Calculated properties

1. Pt3NiCu8 [Pmmm]: DFT (PBEsol) conventional cell volume 148.1 Å³, number of formula units Z 1